Computed values

Formula  Space group  Theory  Remark  Result
Au5 Sn1  #12  PBEsol  -  volume of the conventional unit cell (Z = 2) 214.5 Å³
DyCo6Ge6  P6/mmm  PBE  -  volume of the conventional unit cell 176.8 Å³; number of atoms in the cell 13
Ag4 Mg3 Sc1  #229  PBE  -  volume of the conventional unit cell (Z = 2) 306.7 Å³; volume per atom 19.17 Å³
RuIrGe2  Pmc21  r2SCAN  -  volume of the conventional unit cell (8 atoms) 119.1 Å³; volume per atom 14.89 Å³
Ti$_3$C$_2$Sn MAX phase  #194  r2SCAN  -  volume of the conventional unit cell (Z = 2) 159.2 Å³; volume per atom 13.27 Å³
Ag1 Al1 Ba1 F6  #149  PBEsol  -  volume of the conventional unit cell (9 atoms) 146.1 Å³; volume per atom 16.23 Å³
VMnIr2  P4/mmm  PBEsol  doubtful  volume of the conventional unit cell 52.16 Å³; number of formula units Z 1
Co1 N2 Si1  #194  PBEsol  -  volume of the conventional unit cell (Z = 2) 74.93 Å³
In4 Si1  #2  PBEsol  -  volume of the conventional unit cell 240.8 Å³; number of formula units Z 2; volume per atom 24.08 Å³
Cd4SiSe6  Cc  r2SCAN+rVV10  -  volume of the conventional unit cell 1145 Å³; number of atoms in the cell 44; volume per atom 26.02 Å³
Cd7S2Se3Te2  R3m  PBEsol  -  volume of the conventional unit cell (hexagonal axes) 1206 Å³; number of formula units Z 3; volume per atom 28.73 Å³
In2BiSbSe4  P2/m  HISS  -  volume of the conventional unit cell 221.2 Å³; number of formula units Z 1